We ran HSE06 hybrid DFT on trigonal MgAg2Te2 (#164) and found that its cell volume is 126.2 Å³, its number of formula units Z is 1 and its volume per atom is 25.25 Å³.
We ran MACE-MPA-0 (machine-learned potential) on orthorhombic HfTiNi4Si4 (#65) and found that its cell volume (20 atoms) is 267.6 Å³.
When orthorhombic HfZr2N (#71) is calculated with r2SCAN meta-GGA, the cell volume is 145.0 Å³ and the number of atoms in the cell is 8.
When rhombohedral Mg2Hg3Zn2Te7 (#160) is calculated with DFT (PBEsol), the cell volume (hexagonal axes) is 1358 Å³ and the number of atoms in the cell is 42.
We ran HSE06 hybrid DFT on tetragonal Rb2CdBr4 (#139) and found that its cell volume (Z = 2) is 527.8 Å³.
When Mn3Ni (Pm-3m) is calculated with PET-OMat-S (machine-learned potential), the cell volume is 45.16 Å³ and the number of atoms in the cell is 4.
When rhombohedral TaMoS2Te2 (#160) is calculated with r2SCAN+D3(BJ), the cell volume (hexagonal axes, Z = 3) is 403.2 Å³.
When tetragonal Hf3TiMo4N4 (#107) is calculated with DFT (PBEsol), the cell volume is 302.8 Å³ and the number of formula units Z is 2.
When rhombohedral Pd4Cd3 (#148) is calculated with PET-OMAD-S (machine-learned potential), the cell volume (hexagonal axes) is 683.1 Å³, the number of atoms in the cell is 42 and the volume per atom is 16.26 Å³.
We ran HSE06 hybrid DFT on hexagonal TaAu2 (#191) and found that its cell volume is 51.25 Å³, its number of atoms in the cell is 3 and its volume per atom is 17.08 Å³.
When rock-salt LaTe (Fm-3m) is calculated with rev-vdW-DF2, the cell volume (Z = 4) is 267.7 Å³ and the volume per atom is 33.46 Å³.
When monoclinic CaScGa8 (#12) is calculated with DFT (PBEsol), the cell volume is 382.7 Å³ and the number of atoms in the cell is 20.